First-principles data

According to r2SCAN+U, RbMnF4·H2O (space group C2/c, No. 15) has an E_form of -2.3 eV/atom. At the DFT-HSE06 level, La2ThGeNb2O12 (space group C2/c, No. 15) shows a calculated electronic band gap of 5.3 eV. According to r2SCAN+U, CuZnFe4O8 (space group R3m) has a net spin moment of 0.8 μB/atom. Measurements on Cu0.5Zn0.5Fe2O4 (alloy, Fd-3m) find a saturation moment per atom of 0.671 μB. According to r2SCAN+rVV10, CdS (space group R3m, No. 160) has a vibrational free energy at 50 K of 31 meV per atom, a vibrational free energy at 100 K of 25 meV per atom, a vibrational free energy at 200 K of 3 meV per atom, a vibrational free energy at 298 K of -30 meV per atom, a vibrational free energy at 600 K of -174 meV per atom and a vibrational free energy at 1000 K of -424 meV per atom. At the DFT-r2SCAN level, kieserite (MgSO4·H2O) shows an electron effective mass m* of 0.51 m0. At the r2SCAN+U level, Cu2CeKCl8 (space group P-1, No. 2) shows an average volume of potassium atoms by Bader partitioning of 22.7 Å3, an average volume of cerium atoms by Bader partitioning of 17.9 Å3, an average volume of copper atoms by Bader partitioning of 13.9 Å3 and an average volume of chlorine atoms by Bader partitioning of 32.9 Å3. At the DFT-r2SCAN level, ZrNaS2 (space group R-3m, No. 166) shows a real part of the relative permittivity at 633 nm of 2.9 and an ε″(633 nm) of 0.39. According to DFT-r2SCAN, Al5Ir3Y2 (space group Ibam, No. 72) has a volume of 18 A^3/atom. At the DFT-HSE06 level, a substitutional Zn impurity at the Cu site (Zn(Cu)) in TaCuRb2Se4 (space group P-1, No. 2) (1-in-4 replacement) shows a calculated largest energy gap near the Fermi level of 1.832 eV, a calculated occupied-unoccupied gap of 1.024 eV, a total spin magnetic moment of the cell of 1 Bohr magnetons and a largest atomic spin magnetic moment of 0.530 Bohr magnetons. According to DFT-r2SCAN, CuHo3SiS7 (space group P63, No. 173) has a modulus of rigidity of 38.4 GPa, a Young's modulus E of 98.5 GPa, a negative ratio of transverse to axial strain of 0.28, a mass per unit volume of 5.67 g/cc, a bulk modulus (K) of 74.2 GPa and an elastic anisotropy index Aᵁ of 0.50. At the optB86b-vdW level, the (110) surface of AgAuSb (space group F-43m, No. 216) (18.2 Å slab) shows a vacuum work function of 4.8 eV. At the DFT-HSE06 level, GaAu4Ag (space group Imma, No. 74) shows a calculated electronic band gap of 0.0 eV.